Formula  Space group  Functional  Formation energy per atom [eV/atom]
Li3UN3  I4mm  HSE06  -1.0